Calculated properties

Task: estimate the BEEF-vdW result for In4N3Sb (space group P3m1, no. 156).
Answer: unit cell volume 168.0 Å³ and number of formula units Z 1